First-principles data

## PuP2O7 (Pa-3, No. 205)
r²SCAN+U results
total spin moment: 4.0 μB per formula unit

## PbCu2HgSeS3 (Cm, No. 8)
r2SCAN results
total spin moment: 0.00 μB per formula unit

## CaCo2O3 (Cmmm, No. 65)
r2SCAN results
remark: another spin order may be lower
total spin moment: 3.57 μB per formula unit

## Y2Mn2CoNiGe4 (C222)
r²SCAN+rVV10 results
remark: another spin order may be lower
total spin moment: 8.39 μB per formula unit

## BaSrRu2O6 (Imm2, No. 44)
rev-vdW-DF2 results
remark: another spin order may be lower
total spin moment: 3.42 μB per formula unit

## K3BS3 (P21/c, No. 14)
r2SCAN results
total spin moment: 0.00 μB per formula unit

## K2MoO4 (Pna21, No. 33)
r2SCAN results
total spin moment: 0.00 μB per formula unit

## BaSrInNbO6 (F-43m, No. 216)
r2SCAN results
total spin moment: 0.00 μB per formula unit

## Hf5N2 (R-3m, No. 166)
r2SCAN results
total spin moment: 0.00 μB per formula unit

## Cr2CoNiAs4 (Pmna)
PBE results
total spin moment: 0.00 μB per formula unit

## TiVO4 (Cmmm, No. 65)
MS2 results
total spin moment: 1.00 μB per formula unit

## rutile VO2 (P42/mnm)
LDA+U results
total spin moment: 1.00 μB per formula unit

## RuSb2Te (P21/c, No. 14)
r2SCAN results
total spin moment: 0.00 μB per formula unit

## Hg5Ga16Ge3As24 (Pmm2, No. 25)
r2SCAN results
total spin moment: 0.00 μB per formula unit

## ZnTiN2 (P-4m2, No. 115)
r2SCAN results
total spin moment: 0.00 μB per formula unit

## Al2CrF9 (P-3m1, No. 164)
r²SCAN+U results
total spin moment: 0.00 μB per formula unit

## Mg2NCl (R-3m, No. 166)
r²SCAN+rVV10 results
total spin moment: 0.00 μB per formula unit

## Ga2RuO6 (P-31m, No. 162)
r2SCAN results
total spin moment: 2.00 μB per formula unit

## MgNi4In (F-43m)
r2SCAN results
total spin moment: 0.00 μB per formula unit

## Co2NCl (P3m1, No. 156)
PBE results
remark: doubtful; another spin order may be lower
total spin moment: 1.14 μB per formula unit

## TaWNi14 (P4/mmm, No. 123)
r2SCAN results
total spin moment: 3.89 μB per formula unit

## MnMoN2 (P63/mmc)
LDA results
remark: other calculations of this phase find no net moment
total spin moment: 2.10 μB per formula unit

## K2CrSiO5 (Pmmn)
r2SCAN results
remark: another spin order may be lower
total spin moment: 2.00 μB per formula unit

## Hf3Ru3Ge2P (P-62m, No. 189)
r2SCAN results
total spin moment: 0.00 μB per formula unit

## YBiV2O8 (I-4m2)
r2SCAN results
total spin moment: 0.00 μB per formula unit

## CsLuMn2O6 (P-6m2, No. 187)
PBE results
remark: another spin order may be lower
total spin moment: 5.92 μB per formula unit

## KCaVO4 (P-1, No. 2)
HSE06 results
total spin moment: 0.00 μB per formula unit

## RbPuSn2Br8 (P-1, No. 2)
r²SCAN+U results
total spin moment: 5.00 μB per formula unit

## half-Heusler TiRhSn
r2SCAN results
total spin moment: 0.98 μB per formula unit

## NiSc3AlS7 (P63)
r2SCAN results
total spin moment: 0.00 μB per formula unit

## TiSi2C3 (R3m, No. 160)
PBE results
total spin moment: 0.00 μB per formula unit

## Li2BaMg(PO4)2 (P-3, No. 147)
r2SCAN results
total spin moment: 0.00 μB per formula unit